With r2SCAN, we obtain for ordered K0.4Na0.6H in C2/m, No. 12 a c-axis hole effective mass of 1.6 m0, an effective hole mass parallel to b of 2.5 m0 and a mh* normal to the bc plane of 36 m0.
With r²SCAN+rVV10, we obtain for RbAg2YCl6 in R3, No. 146 a mh (∥ ab) of 2.1 m0 and a c-axis hole effective mass of 1.3 m0.
Calculations on CsTi2(PO3F)2(PO4)F2 in P2/c, No. 13 with r2SCAN yield a c-axis hole effective mass of 2.2 m0 and an effective hole mass parallel to b of 3.5 m0.
With r²SCAN+rVV10, we obtain for SbSCl9 in R-3m, No. 166 a mh (∥ ab) of 5.7 m0 and a c-axis hole effective mass of 42 m0.